Simulation summary

r²SCAN run on Y₂Rh₄Cu₂B (I4/mmm, No. 139) finished: energy above the convex hull = 0.0 meV/atom, atomization energy per atom = 5.56 eV/atom, total DOS at the Fermi energy = 0.21 per eV per atom, bare electronic specific heat coefficient γ = 4.50 mJ/(mol K²), density = 9.07 g/cc
PET-OMAD-S (machine-learned potential) run on Cu₂AlBSe₄ (I4̄, No. 82) finished: lowest zone-centre optic mode frequency (negative when imaginary) = 64.39 cm⁻¹, average linear thermal expansion coefficient at 300 K = 7.144 ×10⁻⁶ K⁻¹, average Grüneisen parameter at 300 K = 0.899, heat capacity at constant pressure (300 K) = 178.16 J/(mol K), entropy S at T = 298.15 K = 244.08 J/(mol K)
r²SCAN run on Ga₆Al (P4/nbm, No. 125) finished: energy above the convex hull = 148 meV/atom, atomization energy per atom = 2.80 eV/atom, total DOS at the Fermi energy = 0.41 per eV per atom, bare electronic specific heat coefficient γ = 6.79 mJ/(mol K²), density = 5.57 g/cc
r2SCAN+rVV10 run on Ca₆GaSb₂ (P6̄2m, No. 189) finished: energy above the convex hull = 22 meV/atom, atomization energy per atom = 3.27 eV/atom, total DOS at the Fermi energy = 0.27 per eV per atom, bare electronic specific heat coefficient γ = 5.76 mJ/(mol K²), density = 3.35 g/cc, formation energy E_f calculated with spin–orbit coupling (SOC) = -0.830 eV/atom
PBEsol+DMFT run on Sc₄Ru (I4/m, No. 87) finished: linear specific heat coefficient γ = 12.135 mJ/(mol K²)
r2SCAN, harmonic run on pyrochlore Y2Ge2O7 (Fd-3m) finished: high-to-low edge ratio of the lowest-lying vibrational band gap at the r2SCAN level (1 if no gap opens) = 1, r2SCAN zero-point vibrational energy = 72.1 meV/atom, r2SCAN vibrational entropy at 298 K = 184 J/(mol K)
PBEsol+DMFT run on CrCo₅ (C2/m, No. 12), (100) surface plane, 3.7 Å film finished: linear specific heat coefficient γ = 88.62 mJ/(mol K²)
r²SCAN run on LaRh₄Ge₆ (I4̄2m, No. 121) finished: energy above the convex hull = 44 meV/atom, atomization energy per atom = 5.08 eV/atom, total DOS at the Fermi energy = 0.31 per eV per atom, bare electronic specific heat coefficient γ = 8.1 mJ/(mol K²), density = 8.32 g/cc
r²SCAN run on CuGaSn (R3̄m, No. 166) finished: energy above the convex hull = 88 meV/atom, atomization energy per atom = 3.32 eV/atom, total DOS at the Fermi energy = 0.33 per eV per atom, bare electronic specific heat coefficient γ = 2.34 mJ/(mol K²), density = 7.36 g/cc, formation energy E_f calculated with spin–orbit coupling (SOC) = 0.012 eV/atom
PBEsol+DMFT run on hexagonal divanadium nitride (V2N) finished: linear specific heat coefficient γ = 4.950 mJ/(mol K²)
r²SCAN run on Sr10TiRu4O20 (I4/mmm) finished: energy above the convex hull = 5 meV/atom, atomization energy per atom = 5.54 eV/atom, total DOS at the Fermi energy = 0.18 per eV per atom, bare electronic specific heat coefficient γ = 14.3 mJ/(mol K²), density = 5.71 g/cc
r²SCAN run on Ca₂NiCu₃Sn₄ (P4̄m2, No. 115) finished: energy above the convex hull = 45 meV/atom, atomization energy per atom = 3.67 eV/atom, total DOS at the Fermi energy = 0.44 per eV per atom, bare electronic specific heat coefficient γ = 10.3 mJ/(mol K²), density = 6.43 g/cc, formation energy E_f calculated with spin–orbit coupling (SOC) = -0.319 eV/atom
r²SCAN run on Sr3Ni2Zn2As4 (P-3m1) finished: energy above the convex hull = 57 meV/atom, atomization energy per atom = 3.49 eV/atom, total DOS at the Fermi energy = 0.43 per eV per atom, bare electronic specific heat coefficient γ = 11.1 mJ/(mol K²), density = 5.60 g/cc
PBEsol+DMFT run on YErPd2As2P2 (P4mm), 1 + 1 superlattice finished: linear specific heat coefficient γ = 14.192 mJ/(mol K²)
PBEsol+DMFT run on La₃NiSn (P6₃/mmc, No. 194), (101̄0) surface plane, 6.4 Å film finished: linear specific heat coefficient γ = 11.310 mJ/(mol K²)
r²SCAN run on V₆Rh₅Ir (C2/m, No. 12) finished: energy above the convex hull = 26 meV/atom, atomization energy per atom = 5.65 eV/atom, total DOS at the Fermi energy = 0.51 per eV per atom, bare electronic specific heat coefficient γ = 14.5 mJ/(mol K²), density = 10.32 g/cc, formation energy E_f calculated with spin–orbit coupling (SOC) = -0.450 eV/atom
PBEsol+DMFT run on V2WFe (Fm-3m), (110) surface, 4.2 Å film finished: linear specific heat coefficient γ = 16.012 mJ/(mol K²)
r²SCAN run on CaAg2Ga (R-3m) finished: energy above the convex hull = 102 meV/atom, atomization energy per atom = 2.91 eV/atom, total DOS at the Fermi energy = 0.37 per eV per atom, bare electronic specific heat coefficient γ = 3.48 mJ/(mol K²), density = 6.20 g/cc
r²SCAN run on BaB₂S₄ (Cc, No. 9) finished: vibrational entropy S_vib at T = 50 K = 23.8 J/(mol K), vibrational entropy S_vib at T = 100 K = 60.9 J/(mol K), vibrational entropy S_vib at T = 200 K = 123.9 J/(mol K), vibrational entropy S_vib at T = 298 K = 172.9 J/(mol K), vibrational entropy S_vib at T = 600 K = 277.2 J/(mol K), vibrational entropy S_vib at T = 1000 K = 361.9 J/(mol K)
r²SCAN run on Sc₂Pt₅Al (Pbam, No. 55) finished: energy above the convex hull = 3 meV/atom, atomization energy per atom = 6.21 eV/atom, total DOS at the Fermi energy = 0.58 per eV per atom, bare electronic specific heat coefficient γ = 10.96 mJ/(mol K²), density = 14.34 g/cc, formation energy E_f calculated with spin–orbit coupling (SOC) = -1.167 eV/atom
r2SCAN, harmonic run on Pt3AuB (P-62m) finished: r2SCAN vibrational entropy at 298 K = 192.0 J/(mol K), highest Γ-point phonon frequency without LO-TO splitting (r2SCAN) = 506 cm⁻¹, frequency of the most unstable phonon mode from r2SCAN (negative, or 0 if all modes are stable) = 0 cm⁻¹, minimum optical phonon frequency at q = 0 (r2SCAN, imaginary given as negative) = 14 cm⁻¹, ⟨ωph⟩ (r2SCAN) = 178 cm⁻¹, r2SCAN zero-point vibrational energy = 33.1 meV/atom
PBEsol+DMFT run on LaCoIrGe₂ (I4̄m2, No. 119) finished: linear specific heat coefficient γ = 9.505 mJ/(mol K²)
PBEsol+DMFT run on Hf₂VCN₂ (Cm, No. 8) finished: linear specific heat coefficient γ = 14.556 mJ/(mol K²)
r2SCAN+rVV10 run on LiPaZrSe₄ (Imma, No. 74) finished: energy above the convex hull = 71 meV/atom, atomization energy per atom = 5.14 eV/atom, total DOS at the Fermi energy = 0.43 per eV per atom, bare electronic specific heat coefficient γ = 7.07 mJ/(mol K²), density = 5.89 g/cc, formation energy E_f calculated with spin–orbit coupling (SOC) = -1.533 eV/atom